Calculated properties

Task: estimate the HSEsol result for Hf$_{2}$In in P2$_{1}$/m.
Answer: unit cell volume 127.9 Å³ and number of atoms in the cell 6

Task: estimate the r2SCAN+rVV10 result for Co2As in I4/mmm.
Answer: volume of the unit cell (6 atoms) 74.97 Å³

Task: estimate the r²SCAN result for orthorhombic MnAl$_{6}$.
Answer: unit cell volume 425.0 Å³ and number of atoms in the cell 28

Q: What does HSE give for Ga$_{5}$Al$_{3}$Sb$_{8}$ in Amm2?
A: The cell volume V is 931.1 Å³, the number of formula units Z is 2 and the volume per atom is 29.10 Å³.

Q: What does r2SCAN+rVV10 give for CsSnBrF$_{2}$ in Cm?
A: The unit cell volume is 266.5 Å³ and the number of formula units Z is 2.

Task: estimate the r2SCAN-L result for Pd2Sn in P63/mmc.
Answer: volume of the conventional unit cell (6 atoms) 102.7 Å³

Task: estimate the r2SCAN+rVV10 result for Ca2YF7 in C2.
Answer: conventional cell volume 483.6 Å³ and number of formula units Z 4

Q: What does r2SCAN+rVV10 give for LuWN$_{2}$ in Pnma?
A: The volume of the unit cell is 181.8 Å³ and the number of atoms in the cell is 16.

Task: estimate the PET-OMAD-S (machine-learned potential) result for Ba$_{2}$SrS$_{3}$ in P$\bar{3}$m1.
Answer: volume of the unit cell (Z = 1) 180.5 Å³ and volume per atom 30.09 Å³

Task: estimate the GGA-PBE result for CuInO2 in P4mm.
Answer: volume of the conventional unit cell 52.75 Å³, number of formula units Z 1 and volume per atom 13.19 Å³

Task: estimate the PET-OMat-S (machine-learned potential) result for Ag$_{7}$Cu$_{2}$Sn$_{3}$ in P3m1.
Answer: unit cell volume 229.1 Å³ and number of atoms in the cell 12

Task: estimate the r2SCAN+rVV10 result for NaOH in P21/c.
Answer: conventional cell volume 114.7 Å³ and number of formula units Z 4

Task: estimate the HSE result for TiIr$_{2}$Ga in I4/mmm.
Answer: unit cell volume 113.6 Å³, number of formula units Z 2 and volume per atom 14.20 Å³

Q: What does GGA-PBE give for wurtzite CdTe in P63mc?
A: The unit-cell volume (Z = 2) is 145.8 Å³.

Q: What does r²SCAN give for CsCl-type RhIn in Pm$\bar{3}$m?
A: The unit-cell volume is 32.96 Å³ and the number of atoms in the cell is 2.

Q: What does r²SCAN give for KNdTi$_{2}$O$_{6}$ in P4/mmm?
A: The conventional cell volume is 151.8 Å³, the number of formula units Z is 1 and the volume per atom is 15.18 Å³.